- Gd3Si2O8Br [Ima2]: r2SCAN effective hole mass along the crystallographic c axis 0.79 mₑ, hole eff. mass (b direction) 6.0 mₑ, effective mass of holes in the a direction 42 mₑ